First-principles data

With r2SCAN+rVV10, we obtain for C10H4Br4N2 in Cc an effective electron mass in the b direction of 3.5 m_e, an electron effective mass along a direction 8° from the reciprocal axis c* of 5.5 m_e and an electron effective mass at 8° from the a axis of 14 m_e.
With r2SCAN+rVV10, we obtain for AlGaMgTeSe₃ in P1, no. 1 an effective mass of electrons at an angle of 8° to [110] of 0.25 m_e, an effective mass of electrons at an angle of 4° to [11̄0] of 0.27 m_e and an electron effective mass along a direction 8° from the reciprocal axis c* of 0.39 m_e.
Calculations on KCl₅ in Cm, no. 8 with r2SCAN+rVV10 yield an effective mass of electrons at an angle of 2° to [101] of 1.1 m_e and an effective electron mass in the b direction of 8.0 m_e.
With r²SCAN, we obtain for RuKAsO₆ in P312, no. 149 an effective mass of conduction electrons within the a–b plane of 2.4 m_e and an electron effective mass along the c axis of 5.9 m_e.